LaTaO4 [P2/c] by DFT-PBEsol => cell volume (Z = 2) 162.6 Å³
MgZnO2 [Pna21] by DFT-r2SCAN => cell volume 189.0 Å³, number of formula units Z 4